Calculated properties

According to HSE06, electrons in Pr2O2Te (space group I4/mmm) has a peak thermoelectric power factor per relaxation time at 300 K of 15 ×10¹⁰ W/(m K² s), a peak thermoelectric power factor per relaxation time at 600 K of 30 ×10¹⁰ W/(m K² s) and a peak thermoelectric power factor per relaxation time at 900 K of 44 ×10¹⁰ W/(m K² s).
According to r2SCAN with spin–orbit coupling, electrons in YbMgSn (space group P-62m) (remark: The undoped crystal's own electrons and holes change the coefficient by 10 μV/K or more up to 10²⁰ per cm³ at 300 K, up to 10²¹ at 600 K and up to 10²¹ at 900 K, and the second set's often at heavier doping and lower temperature too. Those values hang on the overlap, and on giving electrons and holes the same relaxation time. r2SCAN can close a real gap) has a peak thermoelectric power factor per relaxation time at 300 K of 42 ×10¹⁰ W/(m K² s), a peak thermoelectric power factor per relaxation time at 600 K of 86 ×10¹⁰ W/(m K² s) and a peak thermoelectric power factor per relaxation time at 900 K of 82 ×10¹⁰ W/(m K² s).
According to HSE06 with spin–orbit coupling, holes in MgMoTeO6 (space group P21212) has a peak thermoelectric power factor per relaxation time at 300 K of 20 ×10¹⁰ W/(m K² s), a peak thermoelectric power factor per relaxation time at 600 K of 28 ×10¹⁰ W/(m K² s) and a peak thermoelectric power factor per relaxation time at 900 K of 29 ×10¹⁰ W/(m K² s).
According to HSE06 with spin–orbit coupling, conduction-band electrons in LiNa₃P₂O₇ (space group C222₁, No. 20) has a peak thermoelectric power factor per relaxation time at 300 K of 3.1 ×10¹⁰ W/(m K² s), a peak thermoelectric power factor per relaxation time at 600 K of 8.4 ×10¹⁰ W/(m K² s) and a peak thermoelectric power factor per relaxation time at 900 K of 16 ×10¹⁰ W/(m K² s).
At the HSE06 with spin–orbit coupling level, p-type transport in RbF·H₂O (space group Pnma, No. 62) (remark: The holes are so heavy that they may hop rather than move in bands, which the calculation assumes) shows a peak thermoelectric power factor per relaxation time at 300 K of 6.6 ×10¹⁰ W/(m K² s), a peak thermoelectric power factor per relaxation time at 600 K of 6.5 ×10¹⁰ W/(m K² s) and a peak thermoelectric power factor per relaxation time at 900 K of 5.5 ×10¹⁰ W/(m K² s).
At the HSE06 with spin–orbit coupling level, p-type transport in rock salt rubidium chloride (space group Fm3̄m, No. 225) shows a peak thermoelectric power factor per relaxation time at 300 K of 23 ×10¹⁰ W/(m K² s), a peak thermoelectric power factor per relaxation time at 600 K of 41 ×10¹⁰ W/(m K² s) and a peak thermoelectric power factor per relaxation time at 900 K of 42 ×10¹⁰ W/(m K² s).
According to r2SCAN with spin–orbit coupling, conduction-band electrons in ordered Cd₀.₂₅Zn₀.₇₅S (space group P4̄3m, No. 215) has a peak thermoelectric power factor per relaxation time at 300 K of 1.7 ×10¹⁰ W/(m K² s), a peak thermoelectric power factor per relaxation time at 600 K of 4.8 ×10¹⁰ W/(m K² s) and a peak thermoelectric power factor per relaxation time at 900 K of 8.6 ×10¹⁰ W/(m K² s).
According to r2SCAN with spin–orbit coupling, conduction-band electrons in ordered In₀.₁₂₅Ga₀.₈₇₅Sb (space group F4̄3m, No. 216) (remark: The undoped crystal's own electrons and holes change the coefficient by 10 μV/K or more up to 10¹⁸ per cm³ at 600 K and up to 10¹⁹ at 900 K, and the second set's often at heavier doping and lower temperature too. Those values hang on the gap, and on giving electrons and holes the same relaxation time. r2SCAN usually makes a gap too narrow. HSE06 gives these bands a gap of 0.42 eV) has a maximum PF/τ at 300 K with a Seebeck coefficient of at least 100 μV/K in magnitude of 8.7 ×10¹⁰ W/(m K² s).
At the HSE06 with spin–orbit coupling level, conduction-band electrons in NaGe₃P₃ (space group Pmc2₁, No. 26) shows a peak thermoelectric power factor per relaxation time at 300 K of 22 ×10¹⁰ W/(m K² s), a peak thermoelectric power factor per relaxation time at 600 K of 55 ×10¹⁰ W/(m K² s) and a peak thermoelectric power factor per relaxation time at 900 K of 82 ×10¹⁰ W/(m K² s).
According to HSE06 with spin–orbit coupling, conduction-band electrons in AlCdAgTe₃ (space group Cm, No. 8) has a maximum PF/τ at 300 K with a Seebeck coefficient of at least 100 μV/K in magnitude of 1.5 ×10¹⁰ W/(m K² s) and a maximum PF/τ at 600 K with a Seebeck coefficient of at least 100 μV/K in magnitude of 24 ×10¹⁰ W/(m K² s).
At the r2SCAN with spin–orbit coupling level, conduction-band electrons in MgSrBaP₂ (space group Cmc2₁, No. 36) shows a maximum PF/τ at 300 K with a Seebeck coefficient of at least 100 μV/K in magnitude of 4.5 ×10¹⁰ W/(m K² s).
According to r2SCAN with spin–orbit coupling, conduction-band electrons in ordered Hg₀.₂₅Cd₀.₇₅Te (space group P4̄m2, No. 115) (remark: The undoped crystal's own electrons and holes change the coefficient by 10 μV/K or more up to 10¹⁸ per cm³ at 900 K, and the second set's often at heavier doping and lower temperature too. Those values hang on the gap, and on giving electrons and holes the same relaxation time. r2SCAN usually makes a gap too narrow. HSE06 gives these bands a gap of 0.84 eV) has a peak thermoelectric power factor per relaxation time at 300 K of 0.88 ×10¹⁰ W/(m K² s), a peak thermoelectric power factor per relaxation time at 600 K of 2.5 ×10¹⁰ W/(m K² s) and a peak thermoelectric power factor per relaxation time at 900 K of 4.6 ×10¹⁰ W/(m K² s).